DFT results

Formula	Space group	Functional	E above hull [meV atom⁻¹]	Atomisation energy per atom [eV per atom]	Density [g cm⁻³]
KEuP3O9	P-6c2, #188	r2SCAN meta-GGA	38	5.36	3.19